{"formula": "RbNa3Pa4S12", "sg": "Im-3", "xc": "r2SCAN+rVV10", "ΔH_f [eV/atom]": -1.70}
{"formula": "cubic pyrochlore Cd2Re2O7", "xc": "BEEF-vdW", "ΔH_f [eV/atom]": -1.36}